Compound & Space group & Method & Mean spin polarisation of a current that phonons alone scatter [%] & Largest spin polarisation along any direction of a current that phonons alone scatter [%] & Size of the mean spin polarisation of a current that phonons alone scatter [%] & Phonon-limited resistivity at 300 K along the best direction [μΩ cm] \\
\hline
NbFe$_4$Al$_8$ & I4/mmm, no. 139 & DFT-PBEsol & 36 & 39 & 36 & 23.19 \\